{"compound": "Ni₃EuNdAs₄", "space_group": "P4mm, tetragonal", "method": "DFT (r2SCAN)", "remark": "4f moments left out", "net moment per formula unit [μB]": 0.00}